DFT results

stannite-type Cu$_{2}$ZnGeSe$_{4}$ / PBEsol / unit cell volume 342.3 Å³ / number of formula units Z 2 / volume per atom 21.40 Å³
BiAs in F$\bar{4}$3m / revPBE / unit cell volume (8 atoms) 308.4 Å³ / volume per atom 38.55 Å³
TiCo$_{4}$Au in F$\bar{4}$3m / SevenNet-0 (machine-learned potential) / cell volume V (24 atoms) 309.4 Å³ / volume per atom 12.89 Å³
RbLiWS$_{4}$ in P2$_{1}$/m / r2SCAN+rVV10 / cell volume 371.4 Å³ / number of formula units Z 2 / volume per atom 26.53 Å³
cubic SrTiO$_{3}$ in Pm$\bar{3}$m / PET-OMAD-S (machine-learned potential) / cell volume V (Z = 1) 58.85 Å³
V2TiO5 in Cmcm / PBEsol / volume of the conventional unit cell 352.0 Å³ / number of atoms in the cell 32
Hf$_{3}$GaN$_{2}$ in Immm / SOGGA / volume of the unit cell 166.3 Å³ / number of atoms in the cell 12
Ru$_{4}$NiCu$_{3}$Al$_{8}$ in Amm2 / PBEsol / unit-cell volume (Z = 2) 413.8 Å³
BaPbSn$_{2}$O$_{6}$ in Amm2 / SevenNet-l3i5 (machine-learned potential) / volume of the conventional unit cell (20 atoms) 290.2 Å³
CaPS3 in R-3 / HSE06+D3 / unit-cell volume (hexagonal axes) 728.0 Å³ / number of atoms in the cell 30
FeRh$_{4}$Si$_{2}$ in R$\bar{3}$m / LDA / unit cell volume (hexagonal axes, 21 atoms) 278.0 Å³
CoPd$_{2}$Au$_{2}$Cu in Pm / PET-OMat-S (machine-learned potential) / cell volume (Z = 1) 90.82 Å³ / volume per atom 15.14 Å³
Tl$_{2}$HgSnS$_{4}$ in I$\bar{4}$2m / r2SCAN+rVV10 / conventional cell volume (16 atoms) 407.5 Å³
Mg$_{2}$CdZnO$_{4}$ in R$\bar{3}$m / r2SCAN / unit cell volume (hexagonal axes) 248.2 Å³ / number of formula units Z 3
La$_{2}$SnSb in R$\bar{3}$m / r2SCAN+rVV10 / unit cell volume (hexagonal axes, Z = 3) 419.2 Å³
LaPbAlNbO$_{6}$ in I$\bar{4}$m2 / PBE / conventional cell volume 246.9 Å³ / number of formula units Z 2
BeB4 in Pnma / PBE / unit cell volume 166.2 Å³ / number of atoms in the cell 20
P$_{8}$Te$_{9}$ in R$\bar{3}$m / rev-vdW-DF2 / unit cell volume (hexagonal axes) 1245 Å³ / number of atoms in the cell 51
Sr$_{4}$Ir$_{4}$Ga$_{2}$SiGe in I4mm / r2SCAN / unit cell volume 559.8 Å³ / number of formula units Z 2
Ti$_{10}$AlGa in C2/m / PBEsol (remark: doubtful: it relaxed to a cell whose proportions differ from the given one's by over 8%) / cell volume V 387.1 Å³ / number of atoms in the cell 24
Pt$_{3}$Cu$_{7}$ in Cm / PBEsol / unit cell volume (20 atoms) 251.8 Å³
TiPo in P6$_{3}$/mmc / r2SCAN / cell volume (4 atoms) 104.8 Å³ / volume per atom 26.19 Å³
PtPd$_{3}$Ge$_{4}$ in Pm / MACE-MPA-0 (machine-learned potential) / conventional cell volume 132.6 Å³ / number of atoms in the cell 8 / volume per atom 16.57 Å³
omega-Nb / PBEsol / cell volume (3 atoms) 53.38 Å³ / volume per atom 17.79 Å³
HfTiAl$_{2}$ in P4/mmm / PET-MAD-S 1.6 (machine-learned potential) / unit-cell volume 69.06 Å³ / number of atoms in the cell 4
Ba$_{2}$CaTaO$_{6}$ in C2/m / PBEsol / volume of the conventional unit cell (Z = 2) 300.8 Å³
LiNbRuGe in F-43m / PET-OMat-S+D3(BJ) (machine-learned potential) / cell volume V (16 atoms) 221.5 Å³
FeNi$_{9}$Pt$_{2}$ in P4/mmm / r2SCAN / unit cell volume 138.5 Å³ / number of formula units Z 1
Sn$_{2}$SiGeO$_{8}$ in Pmma / rigid-ion Morse (force field) / volume of the unit cell 248.7 Å³ / number of formula units Z 2
CdP$_{2}$Se$_{3}$ in P3 / r2SCANh / unit cell volume (24 atoms) 717.4 Å³
AgBi$_{2}$CuSe$_{4}$ in Imma / r2SCAN / unit cell volume 757.1 Å³ / number of formula units Z 4
PrMn2Si2 in I4/mmm / r2SCAN / unit cell volume 180.5 Å³ / number of atoms in the cell 10